DFT results

r²SCAN+rVV10 run on InAlTe2 in I4/mcm finished: average partial charge on indium by Bader partitioning = 0.54 e, average partial charge on aluminum by Bader partitioning = 1.97 e, average partial charge on tellurium by Bader partitioning = -1.26 e
r²SCAN run on tetragonal Rh4NiY2P3 in P-4m2, no. 115 finished: average partial charge on yttrium by Bader partitioning = 1.80 e, average partial charge on nickel by Bader partitioning = -0.01 e, average partial charge on rhodium by Bader partitioning = -0.54 e, average partial charge on phosphorus by Bader partitioning = -0.48 e
r²SCAN+rVV10 run on orthorhombic sulfur trioxide in Ama2, no. 40 finished: average partial charge on sulfur by Bader partitioning = 3.87 e, average partial charge on oxygen by Bader partitioning = -1.29 e
r²SCAN run on tetragonal Cu2KF8 in I422, no. 97 finished: average partial charge on potassium by Bader partitioning = 0.93 e, average partial charge on copper by Bader partitioning = 1.66 e, average partial charge on fluorine by Bader partitioning = -0.53 e
r²SCAN run on orthorhombic tricopper silicide in Cmcm, no. 63 finished: average partial charge on copper by Bader partitioning = -0.01 e, average partial charge on silicon by Bader partitioning = 0.02 e
r²SCAN run on cubic WVCu6Se8 in F-43m, no. 216 finished: average partial charge on copper by Bader partitioning = 0.39 e, average partial charge on vanadium by Bader partitioning = 1.33 e, average partial charge on tungsten by Bader partitioning = 1.26 e, average partial charge on selenium by Bader partitioning = -0.62 e
r²SCAN run on tetragonal Zn5Cu3La2 in P-4m2, no. 115 finished: average partial charge on lanthanum by Bader partitioning = 1.51 e, average partial charge on copper by Bader partitioning = -0.46 e, average partial charge on zinc by Bader partitioning = -0.33 e
r²SCAN+rVV10 run on monoclinic tantalum pentabromide in C2/m, no. 12 finished: average partial charge on tantalum by Bader partitioning = 2.28 e, average partial charge on bromine by Bader partitioning = -0.46 e
r²SCAN run on orthorhombic FeLa2C4 in Ibam, no. 72 finished: average partial charge on lanthanum by Bader partitioning = 1.70 e, average partial charge on iron by Bader partitioning = 0.68 e, average partial charge on carbon by Bader partitioning = -1.02 e
r²SCAN run on hexagonal CuHf6Sb2 in P-62m, no. 189 finished: average partial charge on hafnium by Bader partitioning = 0.95 e, average partial charge on copper by Bader partitioning = -1.97 e, average partial charge on antimony by Bader partitioning = -1.85 e
r²SCAN+rVV10 run on orthorhombic InMnBa2Te5 in Cmc21, no. 36 finished: average partial charge on barium by Bader partitioning = 1.40 e, average partial charge on manganese by Bader partitioning = 0.99 e, average partial charge on indium by Bader partitioning = 0.79 e, average partial charge on tellurium by Bader partitioning = -0.91 e
r²SCAN run on Mn5B6 in Cmmm finished: average partial charge on manganese by Bader partitioning = 0.76 e, average partial charge on boron by Bader partitioning = -0.64 e
r²SCAN run on rhombohedral CdPuPN in R-3m, no. 166 finished: average partial charge on plutonium by Bader partitioning = 2.00 e, average partial charge on cadmium by Bader partitioning = 0.55 e, average partial charge on phosphorus by Bader partitioning = -1.07 e, average partial charge on nitrogen by Bader partitioning = -1.49 e
r²SCAN run on RaZn2As2 in I4/mmm finished: average partial charge on radium by Bader partitioning = 1.42 e, average partial charge on zinc by Bader partitioning = 0.54 e, average partial charge on arsenic by Bader partitioning = -1.24 e
r²SCAN+rVV10 run on hexagonal Ni2SbSe2 in P63/mmc, no. 194 finished: average partial charge on nickel by Bader partitioning = 0.12 e, average partial charge on antimony by Bader partitioning = 0.48 e, average partial charge on selenium by Bader partitioning = -0.36 e
r²SCAN+rVV10 run on C5H7ClN2O3S in P21/c finished: average partial charge on carbon by Bader partitioning = 0.21 e, average partial charge on hydrogen by Bader partitioning = 0.34 e, average partial charge on oxygen by Bader partitioning = -1.41 e, average partial charge on nitrogen by Bader partitioning = -1.26 e, average partial charge on sulfur by Bader partitioning = 3.46 e, average partial charge on chlorine by Bader partitioning = -0.20 e